Within DFT (r2SCAN), tetragonal Al₂PtIrLa (space group #129) is found to have a La 5d electron count per atom (filled states) of 2.1, a normalized first moment of the occupied La 5d projected density of states about EF of -2.88 eV, a La 4f electron count per atom (filled states) of 0.2, a normalized first moment of the occupied La 4f projected density of states about EF of -2.20 eV, an Ir 5d electron count per atom (filled states) of 8.1 and a normalized first moment of the occupied Ir 5d projected density of states about EF of -2.96 eV.
rhombohedral Ru₃YSi₇ (space group #167) was studied in DFT (r2SCAN), where its Y 4d electron count per atom (filled states) equals 2.1, its normalized first moment of the occupied Y 4d projected density of states about EF equals -2.88 eV, its Ru 4d electron count per atom (filled states) equals 7.6, its normalized first moment of the occupied Ru 4d projected density of states about EF equals -2.65 eV, its Si 3p electron count per atom (filled states) equals 2.6 and its normalized first moment of the occupied Si 3p projected density of states about EF equals -4.11 eV.
tetragonal SnGa₂In₉ (space group #123) was studied in DFT (r2SCAN), where its Ga 4p electron count per atom (filled states) equals 1.7, its normalized first moment of the occupied Ga 4p projected density of states about EF equals -3.50 eV, its Sn 5s electron count per atom (filled states) equals 1.6, its normalized first moment of the occupied Sn 5s projected density of states about EF equals -6.50 eV, its Sn 5p electron count per atom (filled states) equals 2.3 and its normalized first moment of the occupied Sn 5p projected density of states about EF equals -3.08 eV.
Within r²SCAN+rVV10, C11H9N5O8 (space group Cc) is found to have a N 2p electron count per atom (filled states) of 2.6 and a mean energy of the filled nitrogen 2p states measured from the valence band edge of -7.23 eV.
YCu3Pd4O12 (space group Im-3) was studied in r²SCAN+U, where its Y 4d electron count per atom (filled states) equals 1.1, its normalized first moment of the occupied Y 4d projected density of states about EF equals -4.21 eV, its Cu 3d electron count per atom (filled states) equals 9.2, its normalized first moment of the occupied Cu 3d projected density of states about EF equals -4.34 eV, its Pd 4d electron count per atom (filled states) equals 7.9 and its normalized first moment of the occupied Pd 4d projected density of states about EF equals -4.49 eV.
Within DFT (r2SCAN), tetragonal SnAl₃Ag₁₂ (space group #123) is found to have an Ag 4d electron count per atom (filled states) of 9.8, a normalized first moment of the occupied Ag 4d projected density of states about EF of -5.21 eV, an Al 3p electron count per atom (filled states) of 2.6, a normalized first moment of the occupied Al 3p projected density of states about EF of -3.48 eV, a Sn 5s electron count per atom (filled states) of 1.7 and a normalized first moment of the occupied Sn 5s projected density of states about EF of -7.42 eV.
Within DFT (r2SCAN), trigonal Zn₂Pd₂LaCa (space group #164) is found to have a La 5d electron count per atom (filled states) of 2.3, a normalized first moment of the occupied La 5d projected density of states about EF of -2.29 eV, a La 4f electron count per atom (filled states) of 0.2, a normalized first moment of the occupied La 4f projected density of states about EF of -2.02 eV, a Pd 4d electron count per atom (filled states) of 9.5 and a normalized first moment of the occupied Pd 4d projected density of states about EF of -3.15 eV.
tetragonal Rh₂Fe₃ (space group #123) was studied in DFT (r2SCAN), where its Fe 3d electron count per atom (filled states) equals 6.5, its normalized first moment of the occupied Fe 3d projected density of states about EF equals -3.49 eV, its Rh 4d electron count per atom (filled states) equals 8.4 and its normalized first moment of the occupied Rh 4d projected density of states about EF equals -3.29 eV.
Within DFT (r2SCAN), double perovskite PtMgLa₂O₆ is found to have an O 2p electron count per atom (filled states) of 4.9 and a mean energy of the filled oxygen 2p states measured from the valence band edge of -2.96 eV.
Within r²SCAN+U+rVV10, monoclinic VK₂Br₅ (space group #5) is found to have a K 3p electron count per atom (filled states) of 6.0, a mean energy of the filled potassium 3p states measured from the valence band edge of -12.59 eV, a V 3d electron count per atom (filled states) of 3.5, a mean energy of the filled vanadium 3d states measured from the valence band edge of -1.50 eV, a Br 4p electron count per atom (filled states) of 5.5 and a mean energy of the filled bromine 4p states measured from the valence band edge of -1.86 eV.
WCrMn (space group Imma) was studied in DFT (r2SCAN), where its W 5d electron count per atom (filled states) equals 5.0, its normalized first moment of the occupied W 5d projected density of states about EF equals -2.75 eV, its Cr 3d electron count per atom (filled states) equals 5.2, its normalized first moment of the occupied Cr 3d projected density of states about EF equals -2.38 eV, its Mn 3d electron count per atom (filled states) equals 5.8 and its normalized first moment of the occupied Mn 3d projected density of states about EF equals -2.53 eV.
beta-K2SO4-type K₂SeO₄ was studied in DFT (r2SCAN), where its K 3p electron count per atom (filled states) equals 6.0, its mean energy of the filled potassium 3p states measured from the valence band edge equals -10.97 eV, its Se 4p electron count per atom (filled states) equals 1.4, its mean energy of the filled selenium 4p states measured from the valence band edge equals -4.79 eV, its O 2p electron count per atom (filled states) equals 5.0 and its mean energy of the filled oxygen 2p states measured from the valence band edge equals -1.71 eV.
tetragonal Sc₂Si (space group #129) was studied in DFT (r2SCAN), where its Sc 3d electron count per atom (filled states) equals 1.9, its normalized first moment of the occupied Sc 3d projected density of states about EF equals -1.47 eV, its Si 3p electron count per atom (filled states) equals 3.5 and its normalized first moment of the occupied Si 3p projected density of states about EF equals -2.25 eV.
orthorhombic Pb₃O₄ (space group #55) was studied in DFT (r2SCAN), where its Pb 6s electron count per atom (filled states) equals 1.5, its mean energy of the filled lead 6s states measured from the valence band edge equals -6.49 eV, its Pb 6p electron count per atom (filled states) equals 1.0, its mean energy of the filled lead 6p states measured from the valence band edge equals -3.25 eV, its O 2p electron count per atom (filled states) equals 4.9 and its mean energy of the filled oxygen 2p states measured from the valence band edge equals -2.61 eV.
Ru4RhGa5 (space group P4/mmm) was studied in DFT (r2SCAN), where its Ru 4d electron count per atom (filled states) equals 7.5, its normalized first moment of the occupied Ru 4d projected density of states about EF equals -2.08 eV, its Rh 4d electron count per atom (filled states) equals 8.4, its normalized first moment of the occupied Rh 4d projected density of states about EF equals -2.67 eV, its Ga 4s electron count per atom (filled states) equals 0.9 and its normalized first moment of the occupied Ga 4s projected density of states about EF equals -7.58 eV.
Within r²SCAN+rVV10, monoclinic ThAg₂K₂Te₄ (space group #12) is found to have a K 3p electron count per atom (filled states) of 6.0, a mean energy of the filled potassium 3p states measured from the valence band edge of -14.39 eV, an Ag 4d electron count per atom (filled states) of 9.9, a mean energy of the filled silver 4d states measured from the valence band edge of -4.19 eV, a Th 6d electron count per atom (filled states) of 2.4 and a Th 5f electron count per atom (filled states) of 0.6.